Calculated properties

When a gallium–oxygen divacancy in beta-Ga2O3 is calculated with DFT-HSE06 (remark: v_Ga–v_O can rearrange into a lower defect; v_Ga can rearrange into a lower defect), the binding energy ((V_{Ga}-V_{O})^{1-} formed from V_{Ga}^{3-} + V_{O}^{2+}, positive = bound) is 3.54 eV.
We ran HSEsol on W2Ta2Si7Ge in I4mm and found that its electronic density of states near the Fermi level (within about 0.4 eV) is 0.175 states/eV per atom.
When hexagonal Cs2NaFeF6 in R-3m is calculated with r2SCAN+U, the square root of the c-axis mean-square displacement (MSD) of F at 298 K is 0.133 Å and the root-mean-square displacement of fluorine perpendicular to the c axis at 298 K is 0.133 Å.
When 3R-GaSe is calculated with PET-OMAD-S+D3(BJ) (machine-learned potential), the lowest ω_opt(Γ) (< 0 if imaginary) is 49.37 cm^-1.
When SrInAlTe4 in P4/nbm is calculated with r2SCAN+rVV10, the mean Bader atomic volume of strontium is 21.3 Å^3, the mean Bader atomic volume of indium is 22.6 Å^3, the mean Bader atomic volume of aluminum is 8.1 Å^3 and the mean Bader atomic volume of tellurium is 46.6 Å^3.
When Ba4VN4 in P-1 is calculated with HSE06 with spin–orbit coupling, the Seebeck coefficient α (undoped, direction of maximum σ, T = 300 K) is 92 uV/K, the Seebeck coefficient α (undoped, direction of maximum σ, T = 600 K) is 94 uV/K, the Seebeck coefficient α (undoped, direction of maximum σ, T = 900 K) is 82 uV/K, the intrinsic thermopower along the second most conductive direction at 300 K is -366 uV/K, the intrinsic thermopower along the second most conductive direction at 600 K is -172 uV/K and the intrinsic thermopower along the second most conductive direction at 900 K is -97 uV/K.
When Cu2C5NH4SBr in Pc is calculated with DFT-r2SCAN, the number of electrons in occupied 2p states per N atom is 3.2, the normalized first moment of the occupied N 2p projected density of states about the VBM is -5.75 eV, the number of electrons in occupied 1s states per H atom is 0.6, the normalized first moment of the occupied H 1s projected density of states about the VBM is -7.25 eV, the number of electrons in occupied 3d states per Cu atom is 9.8 and the normalized first moment of the occupied Cu 3d projected density of states about the VBM is -1.65 eV.
We ran DFT-r2SCAN on Sr2Au3InGa4 in P-4m2 and found that its density of states at the Fermi level with spin-orbit coupling is 0.39 per eV per atom.